Computed values

Q: What does r2SCAN+rVV10 give for K2CdI4 (P21/m)?
A: The energy above hull (E_hull) is 15 meV atom⁻¹, the energy of cohesion is 2.54 eV per atom, the theoretical density is 3.96 g/cm^3 and the ΔEf with SOC is -1.244 eV per atom.

Task: estimate the r²SCAN result for O6OsSr2 (P21/c).
Answer: energy above hull (E_hull) 15 meV atom⁻¹, energy of cohesion 5.27 eV per atom, theoretical density 5.59 g/cm^3 and ΔEf with SOC -2.075 eV per atom